{"formula": "ordered In₀.₂₅Al₀.₇₅P", "sg": "P-4m2, No. 115", "xc": "DFT (PBEsol)", "hole mass (harmonic mean over directions) [m_e]": 0.306}
{"formula": "cubic ZnSe", "case": "ε_[001] = -2%, uniaxial", "xc": "DFT-LDA", "hole mass (harmonic mean over directions) [m_e]": 0.196, "lab value": "unstrained ZnSe (F-43m): hole mass 0.6 m_e (density-of-states)"}
{"formula": "delafossite CuRhO₂", "xc": "AM05", "hole mass (harmonic mean over directions) [m_e]": 1.947}
{"formula": "Ca1 Cl4 Sn1", "sg": "P4/nmm, No. 129", "case": "under an applied pressure of 3 GPa", "xc": "DFT-LDA", "hole mass (harmonic mean over directions) [m_e]": 1.244}
{"formula": "CdMgS2", "sg": "P3m1", "xc": "DFT (PBEsol)", "hole mass (harmonic mean over directions) [m_e]": 0.504, "shear modulus (Hill average) [GPa]": 17.01, "Young's modulus (Hill average) [GPa]": 46.63, "elastic constant C11 [GPa]": 84.91, "elastic constant C12 [GPa]": 52.06}
{"formula": "Ca1 F2", "sg": "Fm-3m, No. 225", "case": "under an applied pressure of 2 GPa", "xc": "PBE+D3(BJ)", "hole mass (harmonic mean over directions) [m_e]": 1.925}
{"formula": "rutile MgF2", "sg": "P42/mnm", "case": "at 4 GPa", "xc": "GLLB-SC", "hole mass (harmonic mean over directions) [m_e]": 4.284}
{"formula": "Lu1 O3 Y1", "sg": "P6₃/mmc, No. 194", "xc": "DFT (PBE)", "remark": "doubtful", "hole mass (harmonic mean over directions) [m_e]": 1.063}
{"formula": "Ge1 S6 Si1 Sn1", "sg": "Cc, No. 9", "case": "under an applied pressure of 2 GPa", "xc": "DFT-LDA", "hole mass (harmonic mean over directions) [m_e]": 0.799}
{"formula": "PbTiO3", "sg": "P4mm", "case": "at 4 GPa", "xc": "DFT (PBE)", "hole mass (harmonic mean over directions) [m_e]": 0.486}
{"formula": "As1 Ba1 Li1", "sg": "P-6m2, No. 187", "case": "under an applied pressure of 0.5 GPa", "xc": "r2SCAN meta-GGA", "hole mass (harmonic mean over directions) [m_e]": 0.234}
{"formula": "ordered In₀.₇₅Ga₀.₂₅P", "sg": "P-43m, No. 215", "xc": "WC", "hole mass (harmonic mean over directions) [m_e]": 0.162}